Compound, Space group, Theory, Computed band gap [eV]
Tl2ZnCl4, P21/m, HSE06, 4.5